{"compound": "V-Au compound VAu2", "space_group": "Cmcm, #63", "method": "HLE17", "total spin moment [μB/formula unit]": 0.00}
{"compound": "Cs3Na9(BO3)4", "space_group": "P1, #1", "method": "r2SCAN", "total spin moment [μB/formula unit]": 0.00}